Computed values

| Crystal | Space group | Case | Functional | Remark | Result |
|---|---|---|---|---|---|
| Ga4 Nb2 Ti1 | #139 | (101) surface plane, d_slab = 8.4 Å | PBEsol+DMFT | - | largest screened d-shell local moment in the paramagnetic phase 0.217 μB; maximum instantaneous local moment of a d shell 1.773 μB; m*/m_band 1.173 |
| ilmenite-type zinc metasilicate | - | (0001) surface plane, terminated by Zn over 3 O, from the bulk band edges | r2SCAN meta-GGA | - | surface ionization energy 6.16 eV |
| BaCuCrF7 | Cc | - | r2SCAN+U | - | computed smallest direct gap 2.64 eV |
| Ca3 Cr2 O14 Si4 | #15 | - | r2SCAN+U shifted to the HSE06 gap | - | direct absorption edge (α = 1 μm⁻¹) 5.53 eV; computed optical absorption onset relative to Eg 1.20 eV; direct absorption edge (α = 10 μm⁻¹) 5.95 eV; optical absorption coefficient for vertical transitions at a wavelength of 589 nm 0.00 per μm; maximum theoretical PV efficiency for a 0.5-micrometer-thick absorber (direct absorption only) 0.0 % |
| Ge7 Sc3 | #65 | - | r2SCAN meta-GGA | - | ρ (I ∥ a) at 300 K 20 uOhm cm; electrical resistivity along the b axis at 300 K 57 uOhm cm; resistivity parallel to c at 300 K 27 uOhm cm |
| L10 AuCu | #123 | uniaxial strain ∥ [001]: -0.8% | EAM (force field) | - | lowest optical phonon frequency at Γ (imaginary shown as negative) 141.3 cm-1 |
| Pb3 Se1 Zr5 | #193 | - | r2SCAN meta-GGA | - | rms displacement of Zr along c at 298 K 0.083 Å; rms vibrational amplitude of zirconium in a direction perpendicular to c at 298 K 0.073 Å; rms displacement of Pb along c at 298 K 0.082 Å; rms vibrational amplitude of lead in a direction perpendicular to c at 298 K 0.070 Å; rms displacement of Se along c at 298 K 0.063 Å; rms vibrational amplitude of selenium in a direction perpendicular to c at 298 K 0.086 Å |
| Fe6 Zn1 | #148 | - | r2SCAN meta-GGA | - | formation energy from the elements 0.01 eV/atom |
| Rh2 Sb1 Sr1 | #166 | - | r2SCAN meta-GGA | - | Rh 4d orbital occupancy per atom 8.7; DOS-weighted average of E − EF over occupied Rh 4d states -2.16 eV; Sb 5s orbital occupancy per atom 1.6; DOS-weighted average of E − EF over occupied Sb 5s states -10.41 eV; Sb 5p orbital occupancy per atom 3.6; DOS-weighted average of E − EF over occupied Sb 5p states -3.86 eV |
| As1 Cu3 S2 Se2 | #5 | - | HSE06 hybrid DFT | - | computed smallest direct gap 0.37 eV; computed band gap including spin-orbit coupling 0.23 eV; computed smallest same-k valence-to-conduction gap with SOC 0.36 eV |
| CrVO4-type indium orthophosphate | #63 | S on the O site, at (x, y, z) = (0.24, 0.47, 0.25), Wyckoff 8g | DD-RSH-CAM | - | (0/+) defect level above the top of the valence band 1.89 eV; (0/+) defect level below the bottom of the conduction band 4.73 eV |
| Cs2 F6 Li1 W1 | #59 | - | r2SCAN+U | - | Bader partial charge averaged over Cs sites 0.92 e; Bader partial charge averaged over Li sites 0.93 e; Bader partial charge averaged over W sites 2.18 e; Bader partial charge averaged over F sites -0.82 e |
| ordered Hg0.25Cd0.75S | #215 | N on the S site, at the defect's most favorable μ limit | r2SCAN+rVV10 with HSE06 band edges | further charges may be stable | formation energy (EF = Eg/2) 4.04 eV |
| pyrite-type palladium diselenide | - | - | rev-vdW-DF2 | - | cell parameter a 6.226 Å |
| Ba2 Ca1 Pb1 Se4 | #10 | - | DFT (PBEsol) | - | computed bandgap 1.81 eV |
| Nd2Ta2O7Cl2 | C2/m | at 300 K | r2SCAN meta-GGA | - | κ-weighted median phonon group velocity for transport along the least conductive direction 1.9 km s⁻¹; median lifetime of heat-carrying phonons along the direction of lowest thermal conductivity 17 ps |
| hexagonal MgTe(10-10) with a fluorite-type PtIn2(111) overlayer | - | - | r2SCAN+rVV10 | this method failed a lab check: work of separation | work of separation 0.841 J m-2 |
| LaYH2I4 | C2/m | on the lattice of LaScH2I4 | HSE03 | - | computed bandgap 3.34 eV |
| La2Ru2Al | Immm | - | r2SCAN meta-GGA | - | plasma energy ħω_p 4.15 eV; RMS Fermi velocity 5.13 ×10⁵ m/s; ρλ 15.2 ×10⁻¹⁶ Ω m²; ωp,min 3.20 eV; largest principal plasma frequency 5.18 eV; ρ × λ (best axis) 9.65 ×10⁻¹⁶ Ω m² |
| La1 Rb2 S4 Th1 | #10 | - | r2SCAN+rVV10 | - | wavelength at the reflectance minimum 520 nm; reflectivity at the bottom of the spectral dip 10 % |
| Sr2Nb2O7 | Cmc21 | holes | HSE06 with spin–orbit coupling | - | highest power factor normalised by the relaxation time at 300 K 12 ×10¹⁰ W/(m K² s); highest power factor normalised by the relaxation time at 600 K 21 ×10¹⁰ W/(m K² s); highest power factor normalised by the relaxation time at 900 K 29 ×10¹⁰ W/(m K² s) |
| Ba2 Rh3 | #164 | - | r2SCAN+rVV10 | - | L* value 79; color coordinate a* -2; CIELAB b* 1; CIELAB chroma C* 2 |
| Cr3 Mn1 O6 | #4 | - | r2SCAN meta-GGA | - | net magnetic moment μ 0.00 μB per atom |
| Li2 Mg1 O4 Ru1 | #10 | neutral Li self-interstitial, 32 atoms per supercell, pure elements as reference | OFR2 | doubtful: it includes the strain energy of another functional's geometry | formation energy E_f -0.72 eV |